| formula | space group | theory | result |
|---|---|---|---|
| Ba2CaNbS6 | C2/m | PBEsol | cell volume V 493.8 Å³; number of atoms in the cell 20 |
| TaNb2P3 | Fdd2 | PET-OMAD-S (machine-learned potential) | unit cell volume (Z = 8) 745.3 Å³ |
| W2Al2BiSb | Amm2 | PET-OMat-S (machine-learned potential) | conventional cell volume 217.8 Å³; number of formula units Z 2; volume per atom 18.15 Å³ |
| Co8Ni3Cu3 | R-3m | r2SCAN | volume of the unit cell (hexagonal axes, Z = 3) 455.3 Å³ |
| Zr2Ti2C3 | C2/m | PBEsol | conventional cell volume (14 atoms) 182.7 Å³; volume per atom 13.05 Å³ |
| NaKSe | P4/nmm | PET-OMat-S (machine-learned potential) | unit cell volume 192.1 Å³; number of atoms in the cell 6 |
| NiGeOS | P4/nmm | rev-vdW-DF2 | unit-cell volume 138.2 Å³; number of atoms in the cell 8 |
| TiIr | Pmma | SCAN | unit cell volume (12 atoms) 174.1 Å³; volume per atom 14.51 Å³ |
| ZrTeS | P3m1 | r²SCAN+rVV10 | unit-cell volume 80.91 Å³; number of atoms in the cell 3; volume per atom 26.97 Å³ |
| Pt2CuAl | Cmmm | PET-OMAD-S (machine-learned potential) | unit cell volume 109.0 Å³; number of formula units Z 2 |
| Hf2Nb3CN4 | Cm | PBEsol | unit-cell volume (20 atoms) 219.9 Å³; volume per atom 11.00 Å³ |
| CaGaScN2 | R3m | PBE | unit cell volume (hexagonal axes, 15 atoms) 217.6 Å³; volume per atom 14.51 Å³ |
| Rb2KAlF6 | Fm-3m | r2SCAN | cell volume 648.4 Å³; number of formula units Z 4 |
| NbRu2Li | Fm-3m | PBEsol | conventional cell volume (16 atoms) 220.0 Å³ |
| GdSeI | Pmmn | r²SCAN+rVV10 | volume of the conventional unit cell (6 atoms) 215.6 Å³; volume per atom 35.93 Å³ |
| BaCu2P2 | P4/nmm | HISS | cell volume (10 atoms) 181.3 Å³; volume per atom 18.13 Å³ |
| Ra2YMoO6 | Fm-3m | PBEsol | unit cell volume 595.8 Å³; number of formula units Z 4 |
| CsAl3GeSb2 | P42/mmc | HSE06 | unit cell volume 422.1 Å³; number of formula units Z 2 |
| ZnCdCu2F8 | I422 | PBE | unit cell volume 288.5 Å³; number of formula units Z 2 |
| ZrSe3 | P21/m | r2SCAN | volume of the conventional unit cell (Z = 2) 200.1 Å³ |
| K2PbSb2 | Ibam | PBEsol | conventional cell volume (20 atoms) 813.3 Å³; volume per atom 40.67 Å³ |
| SbSeI | Pnma | r²SCANh | cell volume V (Z = 4) 405.7 Å³; volume per atom 33.81 Å³ |
| ScZr3Al2 | Pnma | r2SCAN | volume of the unit cell (Z = 4) 501.4 Å³ |
| wurtzite AlN | P63mc | PET-MAD-S 1.6 (machine-learned potential) | volume of the unit cell (Z = 2) 41.62 Å³ |
| BaSrNi4O8 | Pmmn | PBE+U | volume of the unit cell 359.0 Å³; number of formula units Z 2 |
| icosahedral boron arsenide (B6As) | - | PET-OMAD-S (machine-learned potential) | conventional cell volume (hexagonal axes) 386.0 Å³; number of formula units Z 6; volume per atom 9.189 Å³ |
| HgCd2S2Se | R3m | optB88-vdW | conventional cell volume (hexagonal axes) 492.8 Å³; number of formula units Z 3 |
| Mg2CdCaTe4 | Cm | r2SCAN | conventional cell volume (Z = 2) 586.8 Å³ |
| Ta3Nb | Cmmm | PET-OMAD-S (machine-learned potential) | unit cell volume 141.2 Å³; number of formula units Z 2; volume per atom 17.64 Å³ |
| Cd3AsI2Br | Pm | r²SCAN+rVV10 | cell volume V (7 atoms) 250.4 Å³ |
| Ba2InAl | R3m | PET-OMat-S (machine-learned potential) | unit-cell volume (hexagonal axes) 547.5 Å³; number of formula units Z 3; volume per atom 45.63 Å³ |
| Fe3Pt | P4/mmm | EAM (force field) | unit cell volume (4 atoms) 46.59 Å³ |